{"formula": "Ag2 Ge1 Mg1 S4", "sg": "I4̄2m", "xc": "TASK", "effective mass of electrons [m0]": 0.34}
{"formula": "HfPd2Au2", "sg": "C2/m", "xc": "DFT (r2SCAN)", "ΔHf [eV/atom]": -0.6}
{"formula": "Ga1 N1", "case": "(P_{N} + F_{N}) complex", "xc": "hybrid DFT (HSE06)", "Eb (F_{N}²⁺ + P_{N}⁰ -> (F_{N}-P_{N})²⁺, > 0 is attractive) [eV]": 0.09, "Eb (F_{N}⁰ + P_{N}⁰ -> (F_{N}-P_{N})⁰, > 0 is attractive) [eV]": 0.92}
{"formula": "HfNb6Cl18", "sg": "R-3", "xc": "hybrid DFT (HSE06)", "calculated minimum direct band gap [eV]": 1.55, "calculated band gap with SOC [eV]": 1.47, "calculated Eg^dir (with SOC) [eV]": 1.51}